Calculated properties

We ran HSE06 hybrid DFT on Lu2ScAlO6 (space group P21/c) and found that its total magnetic moment is 0.00 μB per formula unit.

When As1 Cu1 O4 Zn1 (space group P3_1) is calculated with r²SCAN+U, the magnetic moment is 0.00 μB/formula unit.

We ran r2SCAN meta-GGA on Al1 Be2 Pt1 (space group I4/mmm) and found that its magnetic moment is 0.00 μB/formula unit.

We ran DFT (PBE) on Rb2 Se1 (space group P6_3mc) and found that its magnetic moment is 0.00 μB per formula unit.

When Fe1 Ni1 O6 Ti2 (space group R3) is calculated with HSE06 hybrid DFT (remark: another spin order may be lower), the net moment per formula unit is 6.0 μB.

When Cu3 Nb1 Ti1 (space group I4mm) is calculated with DFT (PBEsol), the magnetic moment is 0.21 μB per formula unit.

We ran r2SCAN meta-GGA on Mn1 O12 Sr4 Ti3 (space group Im-3m) and found that its magnetic moment is 0.00 μB/formula unit.

We ran r2SCAN meta-GGA on zinc-blende ZnS (space group F-43m) and found that its total magnetic moment is 0.00 μB per formula unit.

When Cr1 Ti2 (space group I4/mmm) is calculated with r2SCAN meta-GGA, the total spin moment per formula unit is 0.00 μB.

When Co1 Ge2 Hf1 (space group P4/nmm) is calculated with r2SCAN meta-GGA, the total spin moment is 0.00 μB per formula unit.

When Co2RhAl3 (space group P4/mmm) is calculated with r²SCAN+rVV10 (remark: other calculations of this phase find no net moment), the net magnetic moment is 0.56 μB per formula unit.

We ran DFT-LDA on Fe3 Si1 (space group Fm-3m) and found that its M_tot per f.u. is 5.10 Bohr magnetons.

We ran DFT (PBEsol) on Co1 F4 Zn1 (space group Cmmm) (remark: another spin order may be lower) and found that its magnetic moment is 3.0 μB per formula unit.

When Al1 Ru2 Sc1 (space group Fm-3m) is calculated with r2SCAN meta-GGA, the total magnetic moment per formula unit is 0.00 μB.

We ran r²SCAN+rVV10 on Zr3AlC (space group Pm-3m) and found that its total spin moment is 0.00 μB per formula unit.

We ran r²SCAN+rVV10 on Ba4 Be1 P4 Zn1 (space group I222) and found that its total spin moment is 0.00 μB/formula unit.

We ran HSE06 hybrid DFT on Cs2AuSb (space group Cmcm) and found that its magnetic moment is 0.00 μB/formula unit.

When BiAlO3 (space group Cm) is calculated with optB86b-vdW, the total spin moment is 0.00 μB/formula unit.

When Hf1 Mn2 O9 Pb3 (space group P-3m1) is calculated with SCAN0, the total spin moment is 0.00 μB per formula unit.

We ran DFT (PBE) on tavorite-type FeSO4F (space group C2/c) (remark: not the ground state) and found that its total spin moment is 5.00 μB per formula unit.

We ran r2SCAN meta-GGA on Ir3 Mn2 (space group I4/mmm) and found that its net moment is 0.00 μB/formula unit.

We ran r2SCAN meta-GGA on Co5PdNi6 (space group Cmmm) and found that its net magnetic moment is 14.27 μB per formula unit.

When Se4 V1 Zr1 (space group Pc) is calculated with PW91 (remark: another spin order may be lower), the total magnetic moment is 1.06 μB per formula unit.

We ran HSE06 hybrid DFT on rock-salt CoO and found that its magnetic moment per formula unit is 0.00 μB.

We ran HSE06 hybrid DFT on ScAl3N4 (space group Pm-3m) and found that its net magnetic moment is 0.00 μB per formula unit.

When PtCo2Si3 (space group P4/mmm) is calculated with DFT (PBE) (remark: another spin order may be lower), the total magnetic moment is 0.83 μB/formula unit.

We ran r2SCAN meta-GGA on LaCuTe2 (space group R-3m) and found that its total spin moment is 0.00 μB/formula unit.

When La6Ni6P16S (space group Cm) is calculated with r2SCAN meta-GGA, the net moment per formula unit is 0.00 μB.

When Ni5 Pd4 (space group I4/mmm) is calculated with DFT (PBEsol), the magnetic moment is 4.89 μB per formula unit.

When Na5Ca3SbN (space group P4mm) is calculated with r2SCAN meta-GGA, the total magnetic moment is 0.00 μB/formula unit.

When Ga1 Ni1 O6 Pb2 (space group R3) is calculated with DFT (PBEsol) (remark: another spin order may be lower), the magnetic moment per formula unit is 2.01 μB.

When Ca3 Mn1 O5 Sr1 (space group P2_1/m) is calculated with r²SCAN+U, the magnetic moment is 0.00 μB per formula unit.